DFT results

When Ta4ZnC3 [P6_3/mmc] is calculated with r2SCAN, the states at the Fermi level is 0.078 per eV per atom.

We ran r2SCAN on CaPdGa6 [P4/mmm] and found that its states at the Fermi level is 0.26 per eV per atom.

When BaAu5Ga3 [Cmcm] is calculated with r2SCAN, the states at the Fermi level is 0.34 per eV per atom.

When CoNi15Zn4 [P4/mmm] is calculated with r2SCAN, the states at the Fermi level is 0.65 per eV per atom.

When Ca2Ni3SnGe [Pmma] is calculated with r2SCAN, the states at the Fermi level is 0.53 per eV per atom.

When V4AuC2As [P-6m2] is calculated with r2SCAN, the states at the Fermi level is 0.67 per eV per atom.

We ran r2SCAN on CrRh2Ir [Ama2] and found that its states at the Fermi level is 0.92 per eV per atom.

When SrRhPtAl5 [Imm2] is calculated with r2SCAN, the states at the Fermi level is 0.40 per eV per atom.

When HfIr6Ga5 [Immm] is calculated with r2SCAN, the states at the Fermi level is 0.26 per eV per atom.

When MgCo2Ge2 [I4/mmm] is calculated with r2SCAN, the states at the Fermi level is 0.38 per eV per atom.

When Ca2CuAu4Si3 [P-4m2] is calculated with r2SCAN, the states at the Fermi level is 0.30 per eV per atom.

We ran r2SCAN on TiVCo [Amm2] and found that its states at the Fermi level is 0.79 per eV per atom.